With r2SCAN shifted to the HSE06 gap, we obtain for AlRuO4 [P2_1/c] a n(589 nm) nearly ⊥ bc of 3.37, a refractive index along the b axis at 589 nm of 4.66 and a 589 nm refractive index for polarization 7° off the c-axis of 4.78. Calculations on CaYCo2N2 [P-4m2] (double counting: following, bands: r2scan, kelvin: 600) with r2SCAN+DMFT at 600 K yield a share of the density of states projected onto magnetic ions at the poorer gap edge in dynamical mean-field theory (0 if there is no gap or a wide band sets it) of 0.00 %. With DFT-r2SCAN, we obtain for Zr3CoNi2Al3 [P-62m] a shear modulus μ of 61.4 GPa, an elastic modulus (E) of 162 GPa, a Poisson's ratio ν of 0.32, a crystal density of 6.21 g/cm3, an incompressibility K of 149 GPa and a universal anisotropy factor A_U of 1.6. With PBEsol, with HSE06's band energies, we obtain for Zn2Al2S5 [C2] (carriers: electrons) a mobility of electrons along the most favourable axis, calculated with full matrix elements of 150 cm²/Vs, an electron weighted mobility μ_w (mobility × DOS mass^(3/2)) of 44 cm²/Vs, a momentum relaxation time τ_m of electrons of 28 fs, a magnitude of the Seebeck coefficient at an electron concentration of 10¹⁸ cm⁻³ in that model of 390 μV K⁻¹, a share of electron resistivity from LA and TA phonon scattering (nearest 5%) of 5 % and a conduction-band density-of-states mass from the HSE06 band structure of 0.47 m_e. Calculations on Cs2SnBr3ClI2 [Fmm2] with DFT-r2SCAN yield an enthalpy of mixing ΔH_mix from the I4/mmm end members Cs2SnBr4I2 and Cs2SnCl4I2 of 1.771 meV/atom. With r2SCAN+rVV10 with HSE06 band edges, we obtain for a Re atom occupying a Mo lattice site in WMoSe4 [Cmm2] a number of unpaired electrons (q = +1) of 0.00 and a number of unpaired electrons (q = 0) of 1. Calculations on YCuGa5 [P4/mmm] with DFT-r2SCAN yield a shear modulus μ of 35.8 GPa, an elastic modulus (E) of 93.3 GPa, a Poisson's ratio ν of 0.30, a crystal density of 6.65 g/cm3, an incompressibility K of 79.1 GPa and a universal anisotropy factor A_U of 0.27. With DFT-r2SCAN, we obtain for K2Cu(SeO4)2·6H2O [P21/c] a ΔE_hull of 0.0 meV/atom, a cohesive energy per atom of 3.64 eV per atom and a crystal density of 2.59 g/cm3. With DFT-r2SCAN, we obtain for Ca at infinite dilution in CaNb15N16 [Fmm2] a dopant solution energy of -0.75 eV, a dopant solution enthalpy ΔH_sol at the solid solubility limit of 1.15 eV, a solute misfit volume ΔV of 3.8 Å^3 and a dopant–vacancy binding energy of 0.41 eV. Calculations on PtAg5Zn6 [Immm] with DFT-r2SCAN yield a B_0 of 113 GPa. With r2SCAN+rVV10 with HSE06 band edges, we obtain for a N atom occupying a S lattice site in Sb2Te2S [R-3m] (under the most favorable growth conditions for the defect) a formation energy (charge 0, Fermi level at VBM) of 2.79 eV and a formation energy (charge -1, Fermi level at VBM) of 2.79 eV. With DFT-HSE06, we obtain for an Os atom occupying a Si site in a-Si–N–O (36.4 at.% Si, 18.2 at.% N and 45.5 at.% O) (remark: this method missed its lab check in oxides; a learned potential made the glass; HSE06 spreads holes too much in silica) a standard deviation over sites of the vertical charge transition level above the VBM, charge +2 to +1 of 0.48 eV, a standard deviation over sites of the vertical charge transition level above the VBM, charge +1 to 0 of 0.37 eV, a standard deviation over sites of the vertical charge transition level above the VBM, charge 0 to +1 of 0.34 eV, a standard deviation over sites of the vertical charge transition level above the VBM, charge 0 to -1 of 0.62 eV, a standard deviation over sites of the vertical charge transition level above the VBM, charge -1 to 0 of 0.32 eV and a standard deviation over sites of the vertical charge transition level above the VBM, charge -2 to -1 of 0.81 eV.